Simulation summary

According to r²SCAN+rVV10, Mo1 Se4 Ta2 Te2 [P3m1, no. 156] ([11-20] axis strained by -3.6%, remaining dimensions unchanged) has a N(E) within ~0.2 eV of EF of 0.570 states/eV per atom, an E(ε) − E(0) of 15.05 meV per atom and a uniaxial stress σ (positive in tension) of -5.792 GPa.
According to r²SCAN with HSE06 band edges, a zinc antisite on the cadmium site in ordered Cd0.2Zn0.8S [P3m1, no. 156] (Wyckoff 1a (0, 0, 0), at the chemical potential limit that most favors the defect) (remark: Its formation energy is below zero at every Fermi level, so either the crystal takes up this defect in bulk, or a competing phase that would limit it isn't listed) has a formation energy with the Fermi level at midgap of -0.25 eV.
According to r²SCAN with HSE06 band edges, a germanium antisite on the dysprosium site in Cu1 Dy3 Ge1 Se7 [P63, no. 173] (in the growth regime where the defect forms most readily) (remark: further charges may be stable) has a defect formation energy at the valence band maximum (q = +1) of 1.88 eV, a defect formation energy at the valence band maximum (q = 0) of 1.27 eV and a defect formation energy at the valence band maximum (q = -1) of 1.65 eV.
At the r²SCAN+U level, Ba2 Fe1 In1 O5 [Cmc21, no. 36] shows a C11 of 178 GPa, a C12 of 60.7 GPa, a C13 of 50.2 GPa, a C22 of 95.4 GPa, a C23 of 74.1 GPa and a C33 of 102 GPa.
At the r2SCAN level, Ca4 Cr1 N4 [P-1, no. 2] shows a C11 of 174 GPa, a C12 of 68.8 GPa, a C13 of 59.5 GPa, a C22 of 180 GPa, a C23 of 71.5 GPa and a C33 of 139 GPa.
According to r2SCAN, Ge2 Nd1 Pd2 [I4/mmm, no. 139] has a bulk elastic modulus of 119 GPa.
At the HSE06 level, ordered Al0.25Ga0.75N [Pmm2, no. 25] shows a lowest Γ-point phonon frequency excluding acoustic modes (imaginary reported as negative) of 154.0 cm^-1.
According to HSE06, BaLaAgS3 [Cmcm] has a calculated Eg of 2.70 eV.
According to r2SCAN, ordered Cs0.75Rb0.25Au [Pmmm, no. 47] has a calculated Eg of 0.99 eV.
At the r2SCAN level, ordered Ni2Ge0.5Si0.5 [Pnma, no. 62] shows a real part of the dielectric constant at a wavelength of 633 nm of -0.92 and an imaginary relative permittivity (2nk) at 633 nm of 23.
At the r²SCAN with HSE06 band edges level, an aluminum dopant on a zinc site in Mo2 O7 Zn1 [P21, no. 4] (remark: further charges may be stable) shows a number of unpaired electrons in the +1 charge state of 0.00 and a number of unpaired electrons in the 0 charge state of 1.
According to r2SCAN, ordered AlSb0.5As0.5 [P-421m, no. 113] (superlattice, 2/2 stacking) has a volume of 27.3 Å^3/atom.
At the r²SCAN+rVV10 level, Br8 Sc1 Sn2 Tl1 [P-1, no. 2] shows a distance between the nearest scandium and bromine atoms of 2.62 angstrom, a distance between the nearest tin and bromine atoms of 2.73 angstrom and a distance between the nearest thallium and bromine atoms of 3.22 angstrom.
According to r2SCAN, B2 C4 Ca9 Cl8 [Cmcm, no. 63] has an energy separation between the two highest valence bands of 0.00 eV.
At the PBEsol level, Cu1 O8 P2 Zn2 [P-1, no. 2] (biaxially strained by -2.4% in the (100) plane) shows a calculated Eg of 0.70 eV.
According to r2SCAN, Sb1 Sn5 [P6/mmm, no. 191] has a L* value of 93, an a* value of -3, a b* coordinate in CIELAB colour space of -3 and a C* value in CIELAB color space of 4.